Calculated properties

Q: What does r²SCAN+U give for BaZnFeF7 (space group P21/c)?
A: The m<sub>h</sub> at 14° to the (001) plane normal is 10 m_0.

Task: estimate the r²SCAN+rVV10 result for Cs2NaLiTe2 (space group P-4m2).
Answer: m<sub>h</sub> (∥ ab) 0.97 m_0 and hole effective mass along c 3.9 m_0

Task: estimate the r2SCAN meta-GGA result for Cs<sub>2</sub>HgF<sub>4</sub> (space group I4/mmm).
Answer: m<sub>h</sub> (∥ ab) 0.75 m_0

Q: What does r2SCAN meta-GGA give for LiBaGaO3 (space group Cmcm)?
A: The hole effective mass along c is 0.50 m_0 and the hole effective mass along [100] is 2.0 m_0.

Q: What does r²SCAN+rVV10 give for Cs3La2YSe6 (space group C2/m)?
A: The hole effective mass along [100] is 0.76 m_0, the m<sub>h</sub>* along b is 0.78 m_0 and the hole effective mass m<sub>h</sub>* normal to the (001) plane is 3.8 m_0.

Q: What does r2SCAN meta-GGA give for LiSmO<sub>2</sub> (space group P2<sub>1</sub>/c)?
A: The hole effective mass at 39° from the normal to the bc plane is 0.76 m_0, the valence-band hole effective mass at an angle of 39° to c is 2.4 m_0 and the m<sub>h</sub>* along b is 7.1 m_0.

Q: What does r²SCAN+rVV10 give for ordered SnTe<sub>0.75</sub>S<sub>0.25</sub> (space group Pmn2<sub>1</sub>)?
A: The hole effective mass along [100] is 0.24 m_0, the hole effective mass along c is 0.29 m_0 and the m<sub>h</sub>* along b is 0.36 m_0.

Q: What does r²SCAN+rVV10 give for C<sub>14</sub>H<sub>10</sub>N<sub>4</sub>O<sub>6</sub>Zn (space group P-1)?
A: The m<sub>h</sub>* at 13° from [1−10] is 29 m_0.

Task: estimate the r²SCAN+rVV10 result for K2Pr4O2Cl9 (space group P21/m).
Answer: valence-band hole effective mass at an angle of 3° to c 4.0 m_0, m<sub>h</sub>* along b 11 m_0 and hole effective mass at 3° from the normal to the bc plane 19 m_0

Task: estimate the r²SCAN+U result for FeInTeO<sub>6</sub> (space group P4<sub>2</sub>nm).
Answer: m<sub>h</sub> (∥ ab) 1.9 m_0 and hole effective mass along c 2.3 m_0

Q: What does r2SCAN meta-GGA give for Ca<sub>6</sub>N<sub>3</sub>H<sub>2</sub>I (space group P-3m1)?
A: The m<sub>h</sub> (∥ ab) is 0.94 m_0.

Q: What does r2SCAN meta-GGA give for Zr(SeO<sub>3</sub>)<sub>2</sub> (space group P2<sub>1</sub>/c)?
A: The m<sub>h</sub>* at 3° from [10−1] is 1.2 m_0, the m<sub>h</sub>* along b is 3.7 m_0 and the m<sub>h</sub>* at 17° from [101] is 15 m_0.